Calculated properties

crystal; symmetry; method; enthalpy of formation [eV/atom]
monoclinic Lu₂AlNbO₇; Cm, No. 8; GGA-PBEsol; -3.24